Computed values

1. LuCl2F [P63/mmc]: r²SCAN+rVV10 mass per unit volume 5.39 g/cm3, E_hull (compound itself excluded from the hull) 43 meV/atom, cohesive energy Ec 5.18 eV atom⁻¹
2. fluorite CeO₂: r2SCAN mass per unit volume 7.11 g/cm3, cohesive energy Ec 6.94 eV atom⁻¹; vs measured: density = 7.13 g/cm³ (fluorite)
3. orthorhombic KCuSb₂TeSe₃ [Cmcm, No. 63]: r²SCAN+rVV10 mass per unit volume 5.43 g/cm3, cohesive energy Ec 3.09 eV atom⁻¹, DOS at EF 0.037 per eV per atom
4. hexagonal ZrOsSi [P6̄2m, No. 189], spin-unpolarized: r2SCAN mass per unit volume 10.75 g/cm3, cohesive energy Ec 7.06 eV atom⁻¹, DOS at EF 0.44 per eV per atom
5. Li2TlLuO4 [I-4m2]: r2SCAN mass per unit volume 8.08 g/cm3, E_hull (compound itself excluded from the hull) 40 meV/atom, cohesive energy Ec 4.80 eV atom⁻¹
6. rhombohedral Al₆C₃N₂ [R3̄m, No. 166]: r2SCAN mass per unit volume 3.04 g/cm3, E_hull (compound itself excluded from the hull) 101 meV/atom, cohesive energy Ec 5.54 eV atom⁻¹; vs measured: density = 3.076 g/cm³ (X-ray density, X-ray diffraction)
7. Zr5TiO2 [P2221]: PBEsol mass per unit volume 6.65 g/cm3, DOS at EF 0.80 per eV per atom
8. La3Pb [Pm-3m]: r2SCAN mass per unit volume 7.88 g/cm3, E_hull (compound itself excluded from the hull) 9 meV/atom, cohesive energy Ec 4.14 eV atom⁻¹, DOS at EF 1.10 per eV per atom
9. FeScF6 [R-3]: r²SCAN+U mass per unit volume 3.18 g/cm3, E_hull (compound itself excluded from the hull) 8 meV/atom
10. manganosite (MnO): r²SCAN+U mass per unit volume 5.38 g/cm3; vs measured: density = 5.37 g/cm³ (cubic, 298 K)
11. MgZr2Be2 [P4/mbm]: PBE mass per unit volume 4.43 g/cm3, E_hull (compound itself excluded from the hull) 67 meV/atom, cohesive energy Ec 4.33 eV atom⁻¹, DOS at EF 0.78 per eV per atom
12. cubic FeCoIrAl [F4̄3m, No. 216]: r2SCAN mass per unit volume 10.93 g/cm3, E_hull (compound itself excluded from the hull) 71 meV/atom, cohesive energy Ec 5.58 eV atom⁻¹, DOS at EF 0.15 per eV per atom
13. AgCuBr2 [P-4m2]: r2SCAN mass per unit volume 5.25 g/cm3, E_hull (compound itself excluded from the hull) 45 meV/atom, cohesive energy Ec 2.73 eV atom⁻¹
14. orthorhombic ErReSi [Cmcm, No. 63]: r2SCAN mass per unit volume 11.66 g/cm3, E_hull (compound itself excluded from the hull) 100 meV/atom, DOS at EF 0.68 per eV per atom
15. trigonal Y₂O₂(CN₂) [P3̄m1, No. 164]: r2SCAN mass per unit volume 4.26 g/cm3, E_hull (compound itself excluded from the hull) -70 meV/atom, cohesive energy Ec 6.84 eV atom⁻¹
16. Ac2PtSi [Fm-3m]: r2SCAN mass per unit volume 10.00 g/cm3, cohesive energy Ec 5.12 eV atom⁻¹, DOS at EF 0.022 per eV per atom